Crystal	Symmetry	Case	Theory	Intragranular κ_lat along the a axis (grain size 100 nm) [W m⁻¹ K⁻¹]	Intragrain lattice thermal conductivity along b for a grain size of 100 nm [W m⁻¹ K⁻¹]	Grain-interior phonon thermal conductivity parallel to c at 100 nm grain size [W m⁻¹ K⁻¹]
MnMg2CaS4	#139	300 K	r²SCAN	2.6	2.6	2.3
Ni3P2Se8	#164	300 K	r2SCAN+rVV10	1.4	1.4	0.97
alpha-VO(SO4)	P4/n	at 600 K	r2SCAN+U+rVV10	6.5	6.5	2.5
Ba2ZrSe2S2	I4/mmm	at 300 K	r2SCAN+rVV10	2.4	2.4	0.95